{"compound": "tetragonal TiAuZn6", "space_group": "P4/mmm", "method": "r2SCAN", "minimum Au–Zn interatomic distance [Å]": 2.70, "minimum Ti–Zn interatomic distance [Å]": 2.70, "closest Zn–Zn contact distance [Å]": 2.70}
{"compound": "orthorhombic PuOsB2", "space_group": "Pnma", "method": "r2SCAN", "closest B–B contact distance [Å]": 1.75, "minimum Os–B interatomic distance [Å]": 2.25, "minimum Pu–B interatomic distance [Å]": 2.62}
{"compound": "orthorhombic RbBaBr3", "space_group": "Pnma", "method": "r²SCAN+rVV10", "minimum Ba–Br interatomic distance [Å]": 3.16, "minimum Rb–Br interatomic distance [Å]": 3.36}
{"compound": "triclinic C7H14Ag2N4S2", "space_group": "P-1", "method": "r²SCAN+rVV10", "minimum N–H interatomic distance [Å]": 1.02, "minimum C–H interatomic distance [Å]": 1.09, "minimum C–N interatomic distance [Å]": 1.17, "minimum C–S interatomic distance [Å]": 1.64, "minimum Ag–N interatomic distance [Å]": 2.14}
{"compound": "FeCo4Zn2", "space_group": "Cmmm", "method": "r2SCAN", "closest Co–Co contact distance [Å]": 2.39, "minimum Fe–Co interatomic distance [Å]": 2.45, "minimum Co–Zn interatomic distance [Å]": 2.53}
{"compound": "hexagonal LuZn3P3", "space_group": "P6_3/mmc", "method": "r2SCAN", "minimum Zn–P interatomic distance [Å]": 2.28, "minimum Lu–P interatomic distance [Å]": 2.79}
{"compound": "MgSb2H2F14", "space_group": "Pnma", "method": "r2SCAN", "minimum H–F interatomic distance [Å]": 0.96, "minimum Sb–F interatomic distance [Å]": 1.85, "minimum Mg–F interatomic distance [Å]": 1.96}
{"compound": "tetragonal HfMn2Ge2", "space_group": "I4/mmm", "method": "r2SCAN", "closest Ge–Ge contact distance [Å]": 2.41, "minimum Mn–Ge interatomic distance [Å]": 2.42, "minimum Hf–Ge interatomic distance [Å]": 2.91}
{"compound": "monoclinic CsTlAgI3", "space_group": "P2_1/m", "method": "r²SCAN+rVV10", "minimum Ag–I interatomic distance [Å]": 2.84, "minimum Tl–I interatomic distance [Å]": 3.42, "minimum Cs–I interatomic distance [Å]": 3.76}
{"compound": "hexagonal MoTeSe", "space_group": "P6_3mc", "method": "r²SCAN+rVV10", "minimum Mo–Se interatomic distance [Å]": 2.54, "minimum Mo–Te interatomic distance [Å]": 2.71}
{"compound": "monoclinic Ba2SnTe5", "space_group": "Cm", "method": "r²SCAN+rVV10", "minimum Sn–Te interatomic distance [Å]": 2.80, "closest Te–Te contact distance [Å]": 2.81, "minimum Ba–Te interatomic distance [Å]": 3.62}
{"compound": "tetragonal Zr2MoCo", "space_group": "P4/mmm", "method": "r2SCAN", "minimum Zr–Co interatomic distance [Å]": 2.82, "minimum Zr–Mo interatomic distance [Å]": 2.85}
{"compound": "Na2CdUS4", "space_group": "P2/m", "method": "r2SCAN", "minimum U–S interatomic distance [Å]": 2.68, "minimum Cd–S interatomic distance [Å]": 2.74, "minimum Na–S interatomic distance [Å]": 2.83}
{"compound": "Zr2Cu2Ga", "space_group": "Immm", "method": "r2SCAN", "closest Cu–Cu contact distance [Å]": 2.41, "minimum Cu–Ga interatomic distance [Å]": 2.45, "minimum Zr–Cu interatomic distance [Å]": 2.79}
{"compound": "orthorhombic La2Ni2Ga3Sn", "space_group": "Cmmm", "method": "r2SCAN", "minimum Ni–Ga interatomic distance [Å]": 2.41, "minimum Ni–Sn interatomic distance [Å]": 2.55, "minimum La–Ga interatomic distance [Å]": 3.27}
{"compound": "orthorhombic Ba2PbPuS5", "space_group": "Cmc2_1", "method": "r²SCAN+rVV10", "minimum Pu–S interatomic distance [Å]": 2.67, "minimum Pb–S interatomic distance [Å]": 2.71, "minimum Ba–S interatomic distance [Å]": 3.11}
{"compound": "rhombohedral Pd6AuIn8", "space_group": "R-3", "method": "r2SCAN", "minimum Pd–In interatomic distance [Å]": 2.73, "minimum Pd–Au interatomic distance [Å]": 2.82}
{"compound": "La3Tl5", "space_group": "Cmcm", "method": "r2SCAN", "closest Tl–Tl contact distance [Å]": 3.13, "minimum La–Tl interatomic distance [Å]": 3.25}
{"compound": "monoclinic tellane (H2Te)", "space_group": "P2_1/m", "method": "r²SCAN+rVV10", "closest H–H contact distance [Å]": 0.75, "closest Te–Te contact distance [Å]": 2.92}
{"compound": "cubic Cd4B6O13", "space_group": "I-43m", "method": "r2SCAN", "minimum B–O interatomic distance [Å]": 1.48, "minimum Cd–O interatomic distance [Å]": 2.14}
{"compound": "monoclinic C6H6N2O", "space_group": "P2_1/c", "method": "r²SCAN+rVV10", "minimum H–N interatomic distance [Å]": 1.02, "minimum C–H interatomic distance [Å]": 1.08, "minimum C–O interatomic distance [Å]": 1.25, "minimum C–N interatomic distance [Å]": 1.33, "closest C–C contact distance [Å]": 1.39}
{"compound": "tetragonal La2ZrPd3Ge4", "space_group": "P-4m2", "method": "r2SCAN", "minimum Pd–Ge interatomic distance [Å]": 2.53, "minimum Zr–Ge interatomic distance [Å]": 2.71, "minimum La–Pd interatomic distance [Å]": 3.30}
{"compound": "rhombohedral ZrNb2Mn9", "space_group": "R-3m", "method": "r2SCAN", "closest Mn–Mn contact distance [Å]": 2.45, "minimum Nb–Mn interatomic distance [Å]": 2.87, "minimum Zr–Mn interatomic distance [Å]": 2.92}
{"compound": "monoclinic Sr3Cu2As4", "space_group": "C2/m", "method": "r2SCAN", "minimum Cu–As interatomic distance [Å]": 2.36, "minimum Sr–As interatomic distance [Å]": 3.14}